DFT results

Pt₅InP (P4/mmm, No. 123); r²SCAN, for the best-conducting or the mean polarisation (remark: above a zero of ε1 at 0.52 eV that is too damped to count); energy of the lowest plasmon for the best-conducting or the mean polarisation: 17.41 eV
Ca5Cu2Sn5 (Immm); DFT (r2SCAN); unscreened plasma energy of free electrons: 3.60 eV; least unscreened plasma energy over polarisations: 3.48 eV; lowest plasmon: 12.57 eV; sunlight absorbed by an opaque piece: 48 %; daylight through a 10 nm film: 27 %; width of hyperbolic range: 0.00 eV
HfZrO₄ (Pc, No. 7), (W_Hf + Hᵢ) complex, long-range-ordered alloy; DFT (r2SCAN) (remark: some electrons of W_Hf–H_i(-3) may be the host's own); metastable transition level above valence band (-3/-4): 4.67 eV
Mg₂Cu (Fddd, No. 70); DFT (r2SCAN); elastic constant (C11): 116 GPa; elastic constant (C12): 40.5 GPa; elastic constant (C13): 28.5 GPa; elastic constant (C22): 113 GPa; elastic constant (C23): 26.7 GPa; elastic constant (C33): 136 GPa
NbVRu (I4mm); DFT (PBEsol); bulk modulus: 241 GPa
LiTcGa₂ (Fm3̄m, No. 225); DFT (r2SCAN); shear modulus: 48 GPa; Young's modulus: 128 GPa
Ruddlesden-Popper Sr2TiO4 (I4/mmm), interstitial H, in the growth that favours it most; r²SCAN with HSE06 band edges (remark: further charges may be stable); formation energy with Fermi level at valence band top (charge +1): -1.65 eV; formation energy with Fermi level at valence band top (charge -1): 5.18 eV
Cd2OBrF (C2/m); DFT (r2SCAN); nearest neighbours (Cd–O): 2.13 Å; nearest neighbours (Cd–F): 2.26 Å; nearest neighbours (Cd–Br): 2.83 Å
Mn₃NiAs₂ (Pmc2₁, No. 26); DFT (r2SCAN); formation energy: -0.4 eV/atom
Sr₂PdCu₄Si₃ (P4̄m2, No. 115); DFT (r2SCAN); width of hyperbolic range: 0.00 eV; mean interband ε2 from 800 to 2500 nm: 28
KAuO₂ (C2/m, No. 12); hybrid DFT (HSE06); calculated smallest direct gap: 3.572 eV
CaAu₁₁Ge (C2/m, No. 12); DFT (r2SCAN); unscreened plasma energy of free electrons: 5.03 eV; least unscreened plasma energy over polarisations: 4.70 eV; plasmonic quality −ε1/ε2 at 633 nm: 0.83; sunlight absorbed by an opaque piece: 30 %; daylight through a 10 nm film: 34 %; width of hyperbolic range: 0.00 eV